DFT results

| Compound | Symmetry | Theory | Result |
|---|---|---|---|
| monoclinic La6As3PSe2 | No. 12 | r2SCAN+SOC | volume of the unit cell (Z = 2) 696.4 Å³; volume per atom 29.02 Å³ |
| monoclinic Cd2SbAs3 | No. 5 | r2SCAN+rVV10 | unit-cell volume (12 atoms) 315.2 Å³; volume per atom 26.27 Å³ |
| tetragonal La2Zn4GeSi3 | No. 115 | r2SCAN | cell volume V 190.8 Å³; number of atoms in the cell 10 |
| MnP-type NiSi | No. 62 | PBE | cell volume V (Z = 4) 97.68 Å³; volume per atom 12.21 Å³ |
| trigonal PbZnSSe | No. 156 | PET-OMat-S (machine-learned potential) | volume of the conventional unit cell 104.9 Å³; number of atoms in the cell 4 |
| rhombohedral AcSi3 | No. 166 | r2SCAN | unit cell volume (hexagonal axes, Z = 9) 776.5 Å³; volume per atom 21.57 Å³ |
| tetragonal Y2CdH2 | No. 139 | LDA | cell volume 162.1 Å³; number of formula units Z 2 |
| orthorhombic FeGa2Ru3O12 | No. 35 | HSE06 | cell volume (Z = 2) 360.7 Å³; volume per atom 10.02 Å³ |
| Al2PAs | R3m | rSCAN | volume of the conventional unit cell (hexagonal axes) 259.8 Å³; number of atoms in the cell 12; volume per atom 21.65 Å³ |
| orthorhombic Pt4CoZn3 | No. 69 | SevenNet-l3i5 (machine-learned potential) | conventional cell volume (32 atoms) 461.3 Å³; volume per atom 14.41 Å³ |
| ZnThN2 | Cmcm | r2SCAN | volume of the conventional unit cell 219.7 Å³; number of formula units Z 4 |
| orthorhombic Ta2GeSe | No. 44 | PET-MAD-S 1.6 (machine-learned potential) | unit cell volume (8 atoms) 139.8 Å³; volume per atom 17.47 Å³ |
| orthorhombic BaPb2F6 | No. 71 | r2SCAN+U | volume of the unit cell (18 atoms) 325.8 Å³ |
| orthorhombic HfMnGa2 | No. 65 | PBEsol | cell volume V (Z = 4) 247.0 Å³ |
| face-centered cubic Pt | - | HSE06 | conventional cell volume 60.56 Å³; number of atoms in the cell 4 |
| monoclinic NbOCl2Br | No. 12 | PET-OMAD-S+D3(BJ) (machine-learned potential) | unit-cell volume 447.0 Å³; number of formula units Z 4; volume per atom 22.35 Å³ |
| cubic NaLi7F8 | No. 225 | PBEsol | unit cell volume 551.4 Å³; number of formula units Z 4 |
| Mn2SiSe4 olivine | - | r2SCAN | volume of the unit cell (28 atoms) 642.3 Å³ |
| Li3YSb2 | P-3m1 | r2SCAN | unit cell volume 128.4 Å³; number of atoms in the cell 6 |
| fluorite-type PtSn2 | Fm-3m | PET-OMat-S (machine-learned potential) | conventional cell volume (12 atoms) 280.6 Å³ |
| monoclinic ZrHfO4 | No. 13 | MACE-MPA-0 (machine-learned potential) | conventional cell volume 175.6 Å³; number of formula units Z 2 |
| tetragonal AgCa2GaSe4 | No. 121 | PBE0 | unit cell volume 484.0 Å³; number of formula units Z 2 |
| Ba3Lu4O9 | R32 | SevenNet-l3i5 (machine-learned potential) | unit cell volume (hexagonal axes, Z = 3) 787.4 Å³ |
| Hf3NiC | Cmcm | r2SCAN | cell volume 320.4 Å³; number of atoms in the cell 20; volume per atom 16.02 Å³ |
| cubic Ti2Co6B | No. 225 | PBEsol | unit cell volume 378.8 Å³; number of formula units Z 4 |
| BaSn5 | P6/mmm | optB86b-vdW | unit cell volume 179.0 Å³; number of atoms in the cell 6 |
| zincblende AlP | - | GFN1-xTB (tight binding) | volume of the conventional unit cell 172.0 Å³; number of atoms in the cell 8 |
| CdBe2SeS2 | Cc | PET-OMAD-S (machine-learned potential) | unit cell volume (Z = 4) 430.7 Å³; volume per atom 17.95 Å³ |
| tetragonal RbCdF2Cl | No. 99 | PBEsol | unit cell volume 112.6 Å³; number of formula units Z 1 |
| vacancy-ordered double perovskite Cs2SnCl6 | - | r2SCAN+rVV10 | unit-cell volume (Z = 4) 1088 Å³ |
| tetragonal Ag2GaAlO4 | No. 82 | PBEsol | unit cell volume 207.3 Å³; number of formula units Z 2 |
| rhombohedral Li2AsTaO6 | No. 146 | PBE | unit-cell volume (hexagonal axes) 323.4 Å³; number of atoms in the cell 30 |